PET-MAD-S 1.6 (machine-learned potential) run on SrMgAlSi3 (P3m1) finished: volume of the unit cell (6 atoms) = 121.0 Å³
PET-OMat-S+D3(BJ) (machine-learned potential) run on S1 Se1 Sn1 (F4̄3m) finished: unit-cell volume (Z = 16) = 1182 Å³
PET-OMat-S (machine-learned potential) run on Ca1 P1 Pt3 (I4mm) finished: conventional cell volume = 178.0 Å³, number of formula units Z = 2
PBE run on Al1 Fe9 Ga2 (I4/mmm) finished: unit cell volume (24 atoms) = 290.2 Å³
SOGGA11 run on Au1 P1 Sr2 (Fm3̄m) finished: unit-cell volume = 450.7 Å³, number of formula units Z = 4
rVV10 run on F6 In2 Ti1 (C2/m) finished: volume of the conventional unit cell (Z = 2) = 314.5 Å³
r2SCAN run on Ag1 As1 F6 (R3̄m) finished: unit cell volume (hexagonal axes) = 321.6 Å³, number of atoms in the cell = 24, volume per atom = 13.40 Å³
PBE run on HoFe4P2 (P42/mnm) finished: unit-cell volume (Z = 2) = 176.7 Å³, volume per atom = 12.62 Å³
MACE-MPA-0 (machine-learned potential) run on SnSiGe2 (R3m) finished: unit cell volume (hexagonal axes, 12 atoms) = 303.1 Å³, volume per atom = 25.26 Å³
PBE run on Fe6 Mn6 Si5 (I4/mmm) finished: cell volume V = 408.3 Å³, number of atoms in the cell = 34, volume per atom = 12.01 Å³
r²SCAN+D3(BJ) run on Ag5 Li3 (P4/mmm) finished: conventional cell volume (8 atoms) = 136.1 Å³
r2SCAN run on B1 Ir3 Mg3 Ni2 (P6̄2m) finished: unit cell volume (9 atoms) = 117.1 Å³
MACE-MPA-0 (machine-learned potential) run on C1 N2 Nb3 V1 (Immm) finished: conventional cell volume = 163.3 Å³, number of atoms in the cell = 14
r2SCAN run on Al1 Fe1 O3 (R3̄c) finished: cell volume (hexagonal axes) = 305.1 Å³, number of formula units Z = 6
PBE run on Al2 B6 Co1 (R3̄m) finished: conventional cell volume (hexagonal axes, Z = 3) = 223.9 Å³
PET-OMat-S (machine-learned potential) run on α-quartz SiO₂ finished: volume of the conventional unit cell = 119.6 Å³, number of atoms in the cell = 9, volume per atom = 13.29 Å³
PBEsol run on Os1 Se2 (Pa3̄) finished: unit cell volume (12 atoms) = 209.9 Å³
r2SCAN run on Cs1 O8 Os1 P2 (C2/m) finished: unit-cell volume (24 atoms) = 377.0 Å³
HSEsol run on O4 Sb2 Zn1 (P4₂/mbc) finished: conventional cell volume = 421.1 Å³, number of atoms in the cell = 28
r2SCAN run on La2 Ru2 Zn15 (R3̄m) finished: conventional cell volume (hexagonal axes, Z = 3) = 914.9 Å³, volume per atom = 16.05 Å³
r2SCAN run on S6 Se1 Sn4 Te1 (R3m) finished: volume of the conventional unit cell (hexagonal axes) = 915.3 Å³, number of formula units Z = 3, volume per atom = 25.43 Å³
r²SCAN+rVV10 run on Cl2 Cs1 F2 Sc1 (P4/mmm) finished: cell volume V (Z = 1) = 144.5 Å³
r2SCAN run on Au2 Zn1 (I4/mmm) finished: volume of the unit cell (Z = 2) = 97.56 Å³, volume per atom = 16.26 Å³
r2SCAN run on Ta5GaGe2 (I4/mcm) finished: volume of the unit cell = 530.6 Å³, number of formula units Z = 4
r²SCAN+U run on F3 V1 (C2/c) finished: volume of the unit cell (Z = 4) = 201.1 Å³, volume per atom = 12.57 Å³
r²SCAN+SOC run on zincblende WN finished: unit cell volume (Z = 4) = 99.78 Å³
OFR2 run on Al3 Si1 Ta2 (Fmmm) finished: cell volume = 477.5 Å³, number of formula units Z = 4
LDA run on P2 Sn2 Te5 (P3̄m1) finished: conventional cell volume (Z = 1) = 244.4 Å³
PBEsol run on C1 Mo1 Si2 Ta1 Y2 (Cm) finished: unit-cell volume (Z = 2) = 247.4 Å³
PBE run on Ni7 Sn4 (P6̄m2) finished: cell volume (11 atoms) = 163.8 Å³
r2SCAN run on Ba1 N2 Zr1 (Pna2₁) finished: conventional cell volume (16 atoms) = 322.2 Å³
r2SCAN run on Cu2 Ge1 Sb2 Sr1 (P3̄m1) finished: cell volume = 136.2 Å³, number of formula units Z = 1, volume per atom = 22.69 Å³